[r2SCAN] FeNb2PtSn2 (space group I-42d, #122) (remark: without LO-TO splitting): ω_max(Γ) = 273 cm^-1
[PBEsol] TaVB4 (space group Immm): longitudinal wave velocity of the polycrystalline aggregate = 8.299 km s⁻¹, isotropic aggregate V_S = 5.124 km s⁻¹, Debye temperature from elastic constants = 826.9 K